Simulation summary

## Hf-Nb-Bi compound HfNb2Bi (space group No. 131)
Meep, on r2SCAN results
dense L/S contrast of the mask: 94.5 %
best focus (BF) difference between two pitches on the photomask: 6.8 nm

## Ru-Be compound RuBe3 (space group No. 51)
Meep, on r2SCAN with the gap of HSE06 results
dense L/S contrast of the mask: 95.6 %
best focus (BF) difference between two pitches on the photomask: 6.3 nm